At the r²SCAN level, AuIn3O6 (P-1) (at 600 K) shows a third-order force as a percentage of the second-order force for classical thermal displacements of 21, a percent 4-phonon contribution to τ⁻¹ of heat-carrying phonons of 14 and a percentage of κ_lat carried by phonon coherences of 13.
At the r²SCAN level, C₂LaW (Pnma) shows an imaginary part of the dielectric constant due to interband transitions at 0.5 eV of 30, an imaginary part of the dielectric constant due to interband transitions at 0.75 eV of 24, an imaginary part of the dielectric constant due to interband transitions at 1 eV of 21, an imaginary part of the dielectric constant due to interband transitions at 1.25 eV of 23, an imaginary part of the dielectric constant due to interband transitions at 1.5 eV of 19 and an imaginary part of the dielectric constant due to interband transitions at 2 eV of 15.
According to r²SCAN+rVV10, AlHBr4 (C2/c) has an electron band mass of 1.70 m_e.
At the r²SCAN level, Ni₃SiW₂ (Amm2) shows a W 5d contribution to N(EF) in states per eV per W atom of 0.70, a Ni 3d contribution to N(EF) in states per eV per Ni atom of 0.72 and a Si 3p contribution to N(EF) in states per eV per Si atom of 0.13.
At the r²SCAN+rVV10 level, a-Al₀.₇₈Mg₀.₂₂O₁.₃₉ (remark: a learned potential made the glass; this method failed its lab check; its conductivities tend to be low) shows an AF thermal conductivity at 300 K of 1.51 W m-1 K-1 and a thermal diffusivity D at T = 300 K of 0.611 mm²/s.
According to r²SCAN + SOC, Ba₂HfS₂Te₂ (I4/mmm) (remark: The undoped crystal's own electrons and holes change the coefficient by 10 μV/K or more up to 10¹⁸ per cm³ at 300 K, up to 10¹⁹ at 600 K and up to 10²⁰ at 900 K, and the second set's often at heavier doping and lower temperature too. Those values, of which some even have their sign reversed, hang on the gap, and on giving electrons and holes the same relaxation time. r2SCAN usually makes a gap too narrow. HSE06 gives these bands a gap of 0.56 eV) has a 300 K intrinsic carrier concentration of 8.8e+16 per cm³, a 600 K intrinsic carrier concentration of 2.8e+18 per cm³ and a 900 K intrinsic carrier concentration of 1.2e+19 per cm³.
According to r²SCAN, a (101)-oriented surface of Pd₅SeZn (P4/mmm) (terminated by Pd over Pd and ZnSe) has a work function of 4.69 eV.
At the r²SCAN level, RuTaTi₄ (C2/m) shows an abs(m_spin) on Ti (SOC) of 0.15 μB.
At the r²SCAN with HSE06 band edges level, Ni3Ge on 3C-SiC(001) (remark: this method failed its lab check) shows a Schottky barrier Φn of 0.70 eV and a Schottky barrier Φp of 1.52 eV.
According to DFT-LDA, a (010)-oriented surface of Ca₃N₆YZr₂ (C2/m) (10.0 Å film) has a work function of 3.70 eV.
At the DFT-LDA level, NiTi₈Zn₃ (P4/mmm) (remark: doubtful: it includes the strain energy of another functional's geometry) shows a ΔHf of -0.19 eV per atom.
At the GGA-PBEsol level, BGaZr₄ (P4/mcc) (at 2.5 GPa) shows a density of states within about 0.4 eV of the Fermi energy of 1.040 states/eV per atom.
According to r²SCAN+U, AsKO₅Pu (C2/c) has a ΔHf of -2.44 eV per atom.
At the r²SCAN level, D022-Mn3Ga (I4/mmm) (-2% uniaxial strain along [001]) (remark: without LO-TO splitting) shows a highest Γ-point phonon frequency of 261 1/cm.
At the PET-OMAD-S (machine-learned potential) level, HfZr3P2 (I4mm) shows a C44 of 69.28 GPa, a Poisson's ratio (Hill) of 0.312, a polycrystalline P-wave velocity of 5.279 km s⁻¹, a S-wave velocity of the polycrystalline material of 2.758 km s⁻¹ and a Debye temperature from elastic wave velocities of 351.9 K.
At the r²SCAN+rVV10 level, Pr(0001) on Ba₃P₄(010) (remark: this method failed a lab check: work of separation) shows an ideal work of separation of 1.44 J/m^2.